Computed values

crystal	symmetry	theory	remark	result
Na2AgF4	Cmce	r2SCAN meta-GGA	-	net magnetic moment 0.00 μB per formula unit
Sr10Co2Fe3Mo5O30	P-1	r2SCAN+U	-	total magnetic moment 0.00 μB per formula unit
SmNiGe	Pnma	DFT (PBEsol)	4f moments left out	magnetic moment 0.00 μB/formula unit
orthorhombic MgSiN2	Pna21	DFT (PBE)	-	net magnetic moment per f.u. 0.00 Bohr magnetons
LaYO3	R-3	r2SCAN meta-GGA	-	total magnetic moment 0.00 μB/formula unit
CaMgCd	Imma	r2SCAN meta-GGA	-	total spin moment 0.00 μB per formula unit
B3N	P-4m2	r2SCAN meta-GGA	-	magnetic moment per formula unit 0.00 μB
CuMn3Cl8	C2/m	r2SCAN+rVV10	the magnetic order is undecided	total magnetic moment 5.85 μB per formula unit
FeHfO3	Cmcm	r2SCAN+U	-	total magnetic moment per formula unit 0.00 μB
BaSrSi2N4	Pbcm	r2SCAN+rVV10	-	net magnetic moment 0.00 μB per formula unit
MgCoRh2	Fm-3m	r2SCAN meta-GGA	-	net magnetic moment 3.8 μB per formula unit
K5Na3Pt4As8	Amm2	r2SCAN+rVV10	-	magnetic moment 0.00 μB per formula unit
TaNbFe2Co2Ga2	P-4m2	GAM	another spin order may be lower	magnetic moment 2.03 μB per formula unit
YAl3N4	Pmc21	r2SCAN meta-GGA	-	net magnetic moment 0.00 μB per formula unit
Mn2SbNbO6	Cmcm	PBE+U	-	magnetic moment per formula unit 0.00 μB
La2In5Te2	I4/mmm	r2SCAN+rVV10	-	magnetic moment 0.00 μB per formula unit
LaGaTe2	P21/m	r2SCAN+rVV10	-	total spin moment 0.00 μB/formula unit
Li2Ti2VN5	Ama2	r2SCAN meta-GGA	-	net magnetic moment per f.u. 0.00 Bohr magnetons
potassium tetrafluoromanganate(III) (KMnF4)	P-1	r2SCAN+U+rVV10	-	total magnetic moment 0.00 μB per formula unit
potassium ozonide (KO3)	I4/mcm	r2SCAN+rVV10	-	magnetic moment 0.00 μB per formula unit
CaAlSi	Pnma	r2SCAN meta-GGA	-	magnetic moment per formula unit 0.00 μB
Na2MnGeO4	Pc	r2SCAN meta-GGA	other calculations of this phase find no net moment	net moment 5.00 μB/formula unit
KSr2PCl2	P-3m1	r2SCAN meta-GGA	-	total magnetic moment per formula unit 0.00 μB
Cr47MnC48	P-62m	r2SCAN meta-GGA	-	total spin moment 0.00 μB/formula unit
Li2FeCl5	C2/c	r2SCAN+U	-	total spin moment 0.00 μB/formula unit
PrPtPdGa	P63mc	DFT (PBEsol)	another spin order may be lower	magnetic moment 2.19 μB/formula unit
titanium nitride fluoride (TiNF)	Imma	r2SCAN+rVV10	-	total spin moment 0.00 μB/formula unit
NaAsSeS	Pm	r2SCAN+rVV10	-	total magnetic moment 0.00 μB/formula unit
LaPt3P	P4/nmm	r2SCAN meta-GGA	-	net magnetic moment 0.00 μB per formula unit
Al2SnTe4	C2/c	r2SCAN meta-GGA	-	total spin moment 0.00 μB/formula unit
TlOsO4	I41/a	r2SCAN meta-GGA	-	magnetic moment 0.00 μB/formula unit
Ba2IrI2	P-3m1	vdW-DF-cx	the magnetic order is undecided	magnetic moment per formula unit 1.0 μB